formula; space group; theory; phonon-limited resistivity at 300 K along the best direction [μΩ cm]; mean spin polarisation of a current that phonons alone scatter [%]; size of the mean spin polarisation of a current that phonons alone scatter [%]; largest spin polarisation along any direction of a current that phonons alone scatter [%]
LiCr2Te4; C2/m; PBEsol; 34.01; -39; 39; 54